a hexagonal niobium nitride (10-10)/tetragonal germanium dioxide (100) stack was studied in r2SCAN+rVV10 (remark: this method failed a lab check: work of separation), where its W_sep equals 1.15 J/m2. Within r2SCAN+rVV10, a nickel diantimonide (110)/copper gallium telluride (110) stack (remark: this method failed a lab check: work of separation) is found to have a W_sep of 0.919 J/m2. a nickel disilicide (111)/aluminum tantalate (010) stack was studied in r2SCAN+rVV10 (remark: this method failed a lab check: work of separation), where its W_sep equals 0.95 J/m2. R-3c Al2O3(01-12) on I-42d CuInS2(101) was studied in r2SCAN+rVV10, where its W_sep equals 0.67 J/m2, its shortest interatomic distance across the interface equals 2.15 angstrom and its potential step due to the interface dipole equals -1.02 eV. Within r2SCAN+rVV10, a lithium(111)/trinickel silicide (111) stack is found to have a W_sep of 2.24 J/m2, a shortest interatomic distance across the interface of 2.39 angstrom and a work function difference (Li minus Ni3Si) of -2.27 eV. Within r2SCAN+rVV10, an AlGaN2(010) [wurtzite (10-10)]/hexagonal gallium nitride (10-10) stack is found to have a W_sep of 4.11 J/m2, a shortest interatomic distance across the interface of 1.94 angstrom and a potential step due to the interface dipole of -0.120 eV. Pm-3m K3OI(100) on I4/mmm Ca4Bi2O(001) was studied in r2SCAN+rVV10, where its W_sep equals 0.93 J/m2, its shortest interatomic distance across the interface equals 2.18 angstrom and its potential step due to the interface dipole equals -3.12 eV. a cobalt aluminide (110)/PtAl(110) stack was studied in r2SCAN+rVV10, where its W_sep equals 3.60 J/m2, its shortest interatomic distance across the interface equals 2.39 angstrom and its work function difference (CoAl minus PtAl) equals 0.0938 eV.